Computed values

When substitutional zirconium on the titanium site (site 2 of 3) in Na$_{2}$Ti$_{6}$O$_{13}$ (space group P$\bar{1}$) (1 in 12) is calculated with PBE0, the calculated widest gap near the Fermi level is 5.389 eV and the calculated gap between filled and empty levels is 5.389 eV. In experiments on undoped Na2Ti6O13 (C2/m), the band gap is 3.5 eV (powder).